Simulation summary

With HSE06+SOC, we obtain for holes in Ti3Sn7O20 (space group Cmmm) a (S²σ/τ)_max at T = 300 K of 3.7 ×10¹⁰ W/(m K² s), a (S²σ/τ)_max at T = 600 K of 11 ×10¹⁰ W/(m K² s) and a (S²σ/τ)_max at T = 900 K of 17 ×10¹⁰ W/(m K² s). With HSE06+SOC, we obtain for mobile electrons in zirconium molybdate (space group #12) a (S²σ/τ)_max at T = 300 K of 8.1 ×10¹⁰ W/(m K² s), a (S²σ/τ)_max at T = 600 K of 26 ×10¹⁰ W/(m K² s) and a (S²σ/τ)_max at T = 900 K of 41 ×10¹⁰ W/(m K² s). With HSE06+SOC, we obtain for mobile electrons in Sr2ZnTe2F2 (space group #115) a largest ratio of power factor to scattering time at 300 K with a thermopower of at least 100 μV/K in magnitude of 2.2 ×10¹⁰ W/(m K² s). Calculations on p-type transport in 2H-tungsten ditelluride with r2SCAN+SOC (remark: The undoped crystal's own electrons and holes change the coefficient by 10 μV/K or more up to 10¹⁹ per cm³ at 900 K, and the second set's often at heavier doping and lower temperature too. Those values hang on the gap, and on giving electrons and holes the same relaxation time. r2SCAN usually makes a gap too narrow. HSE06 gives these bands a gap of 0.98 eV) yield a (S²σ/τ)_max at T = 300 K of 7.2 ×10¹⁰ W/(m K² s), a (S²σ/τ)_max at T = 600 K of 17 ×10¹⁰ W/(m K² s) and a (S²σ/τ)_max at T = 900 K of 28 ×10¹⁰ W/(m K² s).